DFT results

formula	symmetry	system	theory	remark	result
lutetium carbodiimide	R32	-	r2SCAN shifted to the HSE06 gap	-	refractive index for 589 nm light polarised normal to the c axis 1.74; RI at 589 nm (along c) 2.39
SrZnSi2	Cmcm	-	DFT (r2SCAN)	-	average atomic basin volume of strontium from Bader analysis 18.6 Å^3; average atomic basin volume of zinc from Bader analysis 16.3 Å^3; average atomic basin volume of silicon from Bader analysis 23.7 Å^3
P2/c InTaO4(110) on Ia-3 Y2O3(110)	-	-	r2SCAN+rVV10 with HSE06 band edges	-	valence-band offset (InTaO4 minus Y2O3) -0.19 eV; conduction-band offset (InTaO4 minus Y2O3) -0.50 eV
Rb2(SH)I	P21/m	-	hybrid DFT (HSE06)	-	theoretical E_g (direct) 4.53 eV; theoretical band gap with SOC 4.43 eV; theoretical direct band gap with SOC 4.43 eV
3R-MoSe2	R3m	Ta on Mo's site	hybrid DFT (HSE06)	-	(0/−) acceptor level above the valence band 0.08 eV; (0/−) acceptor level below the conduction band 1.33 eV
C2H7MnO8P	P21/c	-	hybrid DFT (HSE06)	-	theoretical E_g (direct) 5.47 eV
NbO-type molybdenum mononitride	-	-	TM	-	electronic DOS in a window of about ±0.4 eV centered on the Fermi energy 0.361 states/eV per atom
TaNiSi	F-43m	(001)-plane biaxial strain: +1%	DFT (r2SCAN)	doubtful	basal-plane resistivity due to electron-phonon scattering at 300 K 73.03 μΩ-cm; e-ph resistivity at 300 K (I ∥ c) 69.66 μΩ-cm; electron-phonon coupling constant λ 1.175; mean free path of electrons at 300 K 1.482 nm